Simulation summary

compound; symmetry; theory; remark; result
kyawthuite (bismuth antimonate); -; vdW-DF2; -; "unit-cell volume 349.0 Å³; number of formula units Z 4"
K2TlBi2F10; P4/mbm; r2SCAN; -; "unit-cell volume 993.0 Å³; number of atoms in the cell 60"
ZnN; F-43m; PBEsol; -; "unit-cell volume 92.29 Å³; number of formula units Z 4"
CuS (cupric sulfide); F-43m; r2SCAN; -; unit-cell volume (Z = 4) 137.9 Å³
Zn2SnSiAs2P2; P1; r2SCAN; -; "unit-cell volume (8 atoms) 175.7 Å³; volume per atom 21.96 Å³"
PtZnSi; Pnma; r2SCAN; -; "unit-cell volume 181.9 Å³; number of atoms in the cell 12; volume per atom 15.16 Å³"
PdSi3P4; Pmn21; r2SCAN; -; "unit-cell volume (Z = 2) 292.0 Å³; volume per atom 18.25 Å³"
Ti2CoPt2CuAl2; P-4m2; r2SCAN; not the ground state; "unit-cell volume 113.1 Å³; number of formula units Z 1"
AgTaF6 (silver hexafluorotantalate); P4_2/mcm; PET-MAD-S 1.6 (machine-learned potential); -; "unit-cell volume (16 atoms) 233.8 Å³; volume per atom 14.61 Å³"
Ge2O3; R-3; r2SCAN+rVV10; -; "unit-cell volume (hexagonal axes) 396.6 Å³; number of atoms in the cell 30"
NbMnFeGa; P-43m; r2SCAN; -; "unit-cell volume (Z = 4) 230.5 Å³; volume per atom 14.40 Å³"
TiAuAl; P63/mmc; r2SCAN; -; unit-cell volume (Z = 2) 98.16 Å³
CrAs2 (chromium diarsenide); C2/m; PET-OMat-S (machine-learned potential); -; "unit-cell volume 184.9 Å³; number of formula units Z 4"
Cs4TlI5; I4; r2SCAN+rVV10; -; "unit-cell volume 1074 Å³; number of formula units Z 2"
fully lithiated graphite (LiC6); -; MACE-MPA-0 (machine-learned potential); -; "unit-cell volume 59.53 Å³; number of formula units Z 1"
LiAg2VS3Se; Cm; HSE06; -; unit-cell volume (16 atoms) 442.9 Å³
NbCu; P6_3/mmc; PBEsol; -; "unit-cell volume 64.05 Å³; number of atoms in the cell 4"
CuMnAs; P4/nmm; PBEsol; not the ground state; "unit-cell volume (6 atoms) 79.87 Å³; volume per atom 13.31 Å³"
Na2LiTaO4; Cm; r2SCAN; -; "unit-cell volume 182.2 Å³; number of formula units Z 2"
cubic perovskite lead zirconium oxide; -; BLYP; -; "unit-cell volume 76.13 Å³; number of formula units Z 1"
MnCoAl2; P4/mmm; PET-OMat-S (machine-learned potential); -; unit-cell volume (Z = 1) 48.63 Å³
Cs4MnAs2Cl12; R-3m; SevenNet-0 (machine-learned potential); -; unit-cell volume (hexagonal axes, 57 atoms) 1810 Å³
URuSb2; P4/nmm; r2SCAN; -; unit-cell volume (8 atoms) 183.2 Å³
Rb3Bi3ZrS8; R-3m; r2SCAN+rVV10; -; "unit-cell volume (hexagonal axes) 1310 Å³; number of atoms in the cell 45; volume per atom 29.10 Å³"